Calculated properties

Hf3Ta2C3N2 in I4/mmm by r²SCAN => unit cell volume 231.7 Å³, number of formula units Z 2
Cd3ZnTeSe3 in R3m by r²SCAN => cell volume (hexagonal axes) 689.6 Å³, number of formula units Z 3
BiLi2SbO6 in R3 by GGA-PBEsol => cell volume (hexagonal axes, Z = 3) 357.3 Å³
Co2Ge in P4/nmm by GGA-PBEsol => unit cell volume 71.03 Å³, number of atoms in the cell 6
ZrSnS4 in P-4m2 by GGA-PBE => unit cell volume 134.3 Å³, number of formula units Z 1
Na in Im-3m by LDA => cell volume 66.43 Å³, number of atoms in the cell 2
zinc tin nitride in R3m by RPBE => volume of the conventional unit cell (hexagonal axes, Z = 3) 173.7 Å³
TiLiTe2 in R3m by r²SCAN+rVV10 => cell volume V (hexagonal axes) 279.5 Å³, number of atoms in the cell 12